Computed values

InGaP2(100) [P-4m2] [zincblende (110)] with a Rh(111) [Fm-3m] overlayer | r2SCAN+rVV10 (remark: this method failed a lab check: work of separation) | work of separation: 3.06 J/m²
MgF2(101) [P4_2/mnm] with a Te2O5(001) [P2_1] overlayer | r2SCAN+rVV10 | work of separation: 0.965 J/m² | shortest distance across: 2.00 Å | interface dipole: -0.0322 eV
CaSe(100) [Fm-3m] with a LuVO4(110) [I4_1/amd] overlayer | r2SCAN+rVV10 | work of separation: 0.516 J/m² | shortest distance across: 2.35 Å | interface dipole: 0.339 eV
Al2O3(01-12) [R-3c] with a Ba2ZrS4(001) [I4/mmm] overlayer | r2SCAN+rVV10 | work of separation: 1.10 J/m² | shortest distance across: 2.48 Å | interface dipole: -1.14 eV
R-3m RbPrSe2(10-14) on Fd-3m Si(110) | r2SCAN+rVV10 | work of separation: 0.72 J/m² | shortest distance across: 2.36 Å | interface dipole: -1.53 eV
Si(110) [Fd-3m] with a DyNiSb(110) [F-43m] overlayer | r2SCAN+rVV10 | work of separation: 2.24 J/m² | shortest distance across: 2.28 Å | interface dipole: -1.39 eV
Cu(100) [Fm-3m] with a Ni3S2(10-11) [R32] overlayer, fit 3 | r2SCAN+rVV10 | work of separation: 2.05 J/m² | shortest distance across: 2.23 Å | contact potential: 0.109 eV
Re(0001) deposited on Ga-terminated Ti2GaC(0001) (211 MAX structure) | r2SCAN+rVV10 | work of separation: 4.03 J/m² | work of adhesion (at most twice the metal's surface energy): 4.03 J/m² | contact angle: 75 degrees | spacing: 2.18 Å
RuSi(100) [P2_13] with a TiAlN2(001) [P4/mmm] [rock salt (100)] overlayer | r2SCAN+rVV10 (remark: this method failed a lab check: work of separation) | work of separation: 3.11 J/m²
LuPO4(100) [I4_1/amd] with a TaSe3(10-1) [P2_1/m] overlayer | r2SCAN+rVV10 (remark: this method failed a lab check: work of separation) | work of separation: 0.323 J/m²
R-3m Sb2Te2Se(0001) on Fd-3m ZnAl2S4(111) | r2SCAN+rVV10 | work of separation: 0.602 J/m² | shortest distance across: 2.58 Å | interface dipole: -0.760 eV
LaScO3(001) [Pnma] with a RuAl(110) [Pm-3m] overlayer | r2SCAN+rVV10 (remark: this method failed a lab check: work of separation) | work of separation: 1.59 J/m²
TiSi2(010) [Fddd] with a Pd2Si(11-21) [P-62m] overlayer | r2SCAN+rVV10 | work of separation: 2.86 J/m² | shortest distance across: 2.32 Å | contact potential: 0.74 eV
Be(0001) deposited on Hf-terminated HfB2(0001) (aluminium diboride structure) | r2SCAN+rVV10 | work of separation: 4.25 J/m² | work of adhesion (at most twice the metal's surface energy): 3.99 J/m² | contact angle: 0 degrees | spacing: 2.20 Å
Au(100) [Fm-3m] with a Hf5Al3N(10-10) [P6_3/mcm] overlayer, fit 4 | r2SCAN+rVV10 | work of separation: 3.60 J/m² | shortest distance across: 2.43 Å | contact potential: -0.480 eV
SrN2O6(110) [Pa-3] with a BN(110) [F-43m] overlayer | r2SCAN+rVV10 | work of separation: 0.68 J/m² | shortest distance across: 1.50 Å | interface dipole: 1.51 eV